[PBEsol] NaMgAsO4 (space group I-4, No. 82): elastic constant C33 = 50.96 GPa, elastic constant C44 = 19.84 GPa, Poisson's ratio (Hill average) = 0.327, longitudinal speed of sound in a polycrystal = 4.887 km/s, transverse speed of sound in a polycrystal = 2.477 km/s, elastic Debye temperature = 332.7 K
[GAM] calcium tellurate (CaTeO4) (space group P2/c, No. 13): mean electron mass = 0.52 m_e
[r2SCAN+rVV10] IrTe6Cl3 (space group R-3c, No. 167): electrons per atom (filled shells, Cl 3p) = 5.5, band centre from the valence band top (filled shells, Cl 3p) = -2.63 eV
[r2SCAN] cubic K2LiAlF6: energy above hull = 0.0 meV/atom, cohesive energy = 4.71 eV/atom, density = 3.15 g/cm³; vs experimental value: K2LiAlF6 (high-temperature form, P3m1): density = 2.998 g/cm³ (single crystal, X-ray density, X-ray diffraction)
[r2SCAN+rVV10] KNbTe2 (space group R3m, No. 160): volume = 27.9 Å³/atom
[r2SCAN] Mn2TiGe (space group Fm-3m, No. 225): shear modulus = 53.1 GPa, Young's modulus = 134 GPa, Poisson ratio = 0.26, density = 6.83 g/cm³, hydrostatic bulk modulus = 95.0 GPa, universal anisotropy index = 2.2
[r2SCAN] SmRh2Ge2 (space group I4/mmm, No. 139): colour CIELAB (L*) = 74, colour CIELAB (a*) = 3, colour CIELAB (b*) = 5, colour CIELAB (C*) = 6
[r2SCAN+U+rVV10 shifted to the HSE06 gap] CsNiMnCl6 (space group C2, No. 5): refractive index at 589 nm (at 37° from a) = 1.70, refractive index at 589 nm (at 39° from c) = 1.97, refractive index at 589 nm (along b) = 2.22
[r2SCAN] Sc3MgNi (space group P21/m, No. 11): mean Bader charge (Sc) = 0.98 e, mean Bader charge (Mg) = -0.91 e, mean Bader charge (Ni) = -2.02 e
[r2SCAN] FeGa (space group R-3m): energy of formation = -0.10 eV/atom
[r2SCAN] Hf2ON2 (space group P1, No. 1): bulk over shear modulus = 2.08, longitudinal sound speed = 5.94 km/s, transverse sound speed = 3.22 km/s, mean sound speed = 3.59 km/s, Debye temperature = 458 K, minimum lattice thermal conductivity = 1.3 W/(m K)
[LDA] double perovskite Ca2OsInO6, point defect Vac_Ca^{0}, 40-atom simulation cell (remark: not the ground state): net spin moment of the cell = 9.973 μB, largest spin moment on one atom = 1.553 μB
[r2SCAN] ZrPd6Zn5 (space group Cmmm, No. 65): states at the Fermi level per eV per atom of its element (Zr 4d) = 0.74, states at the Fermi level per eV per atom of its element (Pd 4d) = 0.13, states at the Fermi level per eV per atom of its element (Zn 3d) = 0.006
[r2SCAN] BaCuAuSn2 (space group I-4m2, No. 119), 119Sn Mössbauer parameters: isomer shift against CaSnO3 or SnO2 (Sn) = 1.97 mm/s, quadrupole splitting (Sn) = -0.90 mm/s, field gradient Vzz (Sn) = 10.5 ×10²¹ V/m², field gradient's asymmetry (Sn) = 0.42
[SevenNet-0 (machine-learned potential)] TaRuCoPt (space group Pmmm): shear modulus (Hill average) = 69.10 GPa, Young's modulus (Hill average) = 189.9 GPa, Poisson's ratio (Hill average) = 0.374, longitudinal speed of sound in a polycrystal = 4.718 km/s, transverse speed of sound in a polycrystal = 2.114 km/s, elastic Debye temperature = 291.9 K
[r2SCAN+rVV10] lead dihydride (PbH2) (space group P4/nmm, No. 129): states at Fermi level with spin-orbit coupling = 0.12 per eV per atom
[r2SCAN] Y5Pd2Te (space group I4/mcm): field gradient Vzz (Pd) = -2.28 ×10²¹ V/m², field gradient's asymmetry (Pd) = 0.40, quadrupole coupling size (Pd) = 36.3 MHz, highest NQR line (Pd) = 10.6 MHz, field gradient Vzz (Te) = 2.51 ×10²¹ V/m², field gradient's asymmetry (Te) = 0.00
[r2SCAN + spin-orbit coupling] bismuth disulfide (BiS2) (space group P21, No. 4) (remark: The undoped crystal's own electrons and holes change the coefficient by 10 μV/K or more up to 10¹⁸ per cm³ at 600 K and up to 10¹⁹ at 900 K, and the second set's often at heavier doping and lower temperature too. Those values, of which some even have their sign reversed, hang on the gap, and on giving electrons and holes the same relaxation time. r2SCAN usually makes a gap too narrow. HSE06 gives these bands a gap of 0.96 eV): undoped Seebeck coefficient with scattering by density of states (600 K) = -546 μV/K, undoped Seebeck coefficient with scattering by density of states (900 K) = -373 μV/K
[r2SCAN] LaCuGa (space group P63/mmc, No. 194): colour CIELAB (L*) = 71, colour CIELAB (a*) = 6, colour CIELAB (b*) = 1, colour CIELAB (C*) = 6
[r2SCAN] Ba2RhIr (space group Amm2, No. 38): interband ε2 (0.5 eV) = 18, interband ε2 (0.75 eV) = 15, interband ε2 (1 eV) = 13, interband ε2 (1.25 eV) = 11, interband ε2 (1.5 eV) = 12, interband ε2 (2 eV) = 18
[r2SCAN+U+rVV10] Tl3CoCl5 (space group I4/mcm, No. 140): net moment = 0.00 μB/atom
[r2SCAN] CdRhNpO6 (space group P-31c, No. 163): mean Bader charge (Cd) = 1.44 e, mean Bader charge (Rh) = 1.61 e, mean Bader charge (Np) = 2.77 e, mean Bader charge (O) = -0.97 e
[r2SCAN] Y3MgPd8 (space group R3m, No. 160): permittivity at 633 nm (ε1) = -0.67, permittivity at 633 nm (ε2) = 23
[r2SCAN] Y6Mg5Zn (space group Cmmm, No. 65): permittivity at 633 nm (ε1) = -2.5, permittivity at 633 nm (ε2) = 18